Simulation summary

InTa₃O₉ (indium tantalum oxide) (space group #11) by DFT-r2SCAN => electron mass (at 11° from a) 0.66 m_e, electron mass (at 11° from the normal to the ab plane) 0.99 m_e, electron mass (along b) 2.4 m_e